Computed values

W2Rh3Zn (P4/mmm) by PET-MAD-S 1.6 (machine-learned potential) -> cell volume V (Z = 1) 85.22 Å³